r2SCAN+rVV10 gives H2 I3 Pu1 (P-1) a centroid of the occupied I 5p PDOS (E_VBM = 0) of -2.03 eV.

r2SCAN+rVV10 gives Cl4 Cs1 Na1 Tl2 (Imma) a centroid of the occupied Cl 3p PDOS (E_VBM = 0) of -1.93 eV.

r2SCAN+rVV10 predicts that Au1 K1 Pu1 S3 (Cmcm) has a centroid of the occupied Pu 5f PDOS (E_VBM = 0) of -1.37 eV, an occupation n_3p per S atom of 4.6 and a centroid of the occupied S 3p PDOS (E_VBM = 0) of -2.69 eV.

DFT-r2SCAN gives Cs1 Cu3 Lu2 Se5 (Cmcm) a centroid of the occupied Cu 3d PDOS (E_VBM = 0) of -1.96 eV, an occupation n_4p per Se atom of 4.8 and a centroid of the occupied Se 4p PDOS (E_VBM = 0) of -3.30 eV.

DFT-r2SCAN gives SmCuTeS (Pbca) a centroid of the occupied Te 5p PDOS (E_VBM = 0) of -3.08 eV, an occupation n_3p per S atom of 4.8 and a centroid of the occupied S 3p PDOS (E_VBM = 0) of -3.89 eV.

r2SCAN+rVV10 predicts that KTl2OsCl8 (P2/m) has a centroid of the occupied Os 5d PDOS (E_VBM = 0) of -4.15 eV, an occupation n_3p per Cl atom of 5.4 and a centroid of the occupied Cl 3p PDOS (E_VBM = 0) of -2.87 eV.

r2SCAN+rVV10 gives antimony selenobromide (SbSeBr) (Pnma) a centroid of the occupied Br 4p PDOS (E_VBM = 0) of -2.19 eV.

r2SCAN+rVV10 gives Cl8 Ga2 In1 Rb1 (P-3) a centroid of the occupied Ga 4s PDOS (E_VBM = 0) of -8.65 eV, an occupation n_4p per Ga atom of 1.5, an occupation n_3p per Cl atom of 5.4 and a centroid of the occupied Cl 3p PDOS (E_VBM = 0) of -2.43 eV.